Calculated properties

A neutral Sn-on-Ti antisite in a sheet of ZrTiSnS6 (36-atom cell) was studied in r²SCAN (remark: doubtful), where its EA equals 5.9 eV.
The iron–carbon complex (Fe_Ga–C_O) in β-Ga2O3 (C2/m) was studied in HSE, where its metastable (4+/3+) level relative to the valence band maximum equals 1.08 eV, its metastable (4+/3+) level's depth below the conduction band minimum equals 3.10 eV, its metastable (3+/2+) level relative to the valence band maximum equals 2.51 eV, its metastable (3+/2+) level's depth below the conduction band minimum equals 1.67 eV, its metastable (2+/+) level relative to the valence band maximum equals 2.33 eV and its metastable (2+/+) level's depth below the conduction band minimum equals 1.86 eV.
GeIn4Sb2Te (I-42m) was studied in r2SCAN+rVV10, where its rms vibrational amplitude of indium along a single axis at T = 0 K equals 0.044 angstrom, its rms vibrational amplitude of germanium along a single axis at T = 0 K equals 0.046 angstrom, its rms vibrational amplitude of antimony along a single axis at T = 0 K equals 0.041 angstrom and its rms vibrational amplitude of tellurium along a single axis at T = 0 K equals 0.041 angstrom.
Within r2SCAN+rVV10, C15H11ClN2O3 (P-1) is found to have an energy above the convex hull of 369 meV/atom, an E_coh of 5.12 eV/atom and a mass density of 1.50 g/cm3.
Within r²SCAN, CaRh3Zr2 (P4/mmm) is found to have an unscreened plasma frequency of 4.22 eV, a √⟨v_F²⟩ of 5.06 ×10⁵ m/s, a ρ0 × λ of 15.2 ×10⁻¹⁶ Ω m², a smallest intraband plasma frequency of 3.64 eV, a max. plasma freq. of 5.19 eV and a resistivity × MFP along the best axis of 11.2 ×10⁻¹⁶ Ω m².
La10Ga5Cl4 (I4/mcm) was studied in r2SCAN+rVV10, where its magnetic moment per atom equals 0.0 μB per atom.
HgRuF5 (C2/c) was studied in r2SCAN+rVV10, where its effective mass of electrons equals 1.70 m_e.
CaO2 (C2/c) was studied in SOGGA11-X, where its atomic volume equals 12 Å3/atom.